{"formula": "Sb2Se2Te", "sg": "#166", "case": "+3% shear strain between [11-20] and [0001]", "xc": "rVV10", "energy relative to the unstrained cell [meV/atom]": 2.323, "shear stress [GPa]": 0.814}
{"formula": "ζ′-Au5Sn", "case": "-1.5% biaxial strain in the (11-20) plane", "xc": "PET-MAD-S 1.6 (machine-learned potential)", "energy relative to the unstrained cell [meV/atom]": 2.192, "mean in-plane stress, positive in tension [GPa]": -1.224}
{"formula": "Au6LiAg", "sg": "#65", "case": "-1.5% uniaxial strain along [010]", "xc": "MACE-MPA-0 (machine-learned potential)", "energy relative to the unstrained cell [meV/atom]": 0.532, "uniaxial stress, positive in tension [GPa]": -0.627}
{"formula": "Pd6CuAuIn2", "sg": "#2", "case": "-1.6% biaxial strain in the (001) plane", "xc": "PET-OMat-S (machine-learned potential)", "energy relative to the unstrained cell [meV/atom]": 6.513, "mean in-plane stress, positive in tension [GPa]": -4.183}
{"formula": "tetragonal AIS", "case": "-4.5% biaxial strain in the (001) plane, other dimensions held", "xc": "GAM", "energy relative to the unstrained cell [meV/atom]": 36.08, "mean in-plane stress, positive in tension [GPa]": -5.213}
{"formula": "Hg2SeTe", "sg": "R3m", "case": "+1.5% biaxial strain in the (11-20) plane", "xc": "PET-OMat-S (machine-learned potential)", "energy relative to the unstrained cell [meV/atom]": 3.061, "mean in-plane stress, positive in tension [GPa]": 0.940}
{"formula": "Ni2SiO4", "sg": "Fd-3m", "case": "+0.8% biaxial strain in the (110) plane", "xc": "SevenNet-0 (machine-learned potential)", "energy relative to the unstrained cell [meV/atom]": 1.118, "mean in-plane stress, positive in tension [GPa]": 2.339}
{"formula": "Ba2TiSnO6", "sg": "P4/mmm", "case": "+5.4% shear strain between [001] and [110]", "xc": "rigid-ion Morse (force field)", "energy relative to the unstrained cell [meV/atom]": 13.69, "shear stress [GPa]": 6.071}
{"formula": "LiScC", "sg": "F-43m", "case": "+1% uniaxial strain along [111]", "xc": "PBEsol", "energy relative to the unstrained cell [meV/atom]": 0.415, "uniaxial stress, positive in tension [GPa]": 1.226}
{"formula": "RhPdCuAl", "sg": "#216", "case": "+2% biaxial strain in the (111) plane", "xc": "PET-OMAD-S (machine-learned potential)", "energy relative to the unstrained cell [meV/atom]": 10.99, "mean in-plane stress, positive in tension [GPa]": 6.556}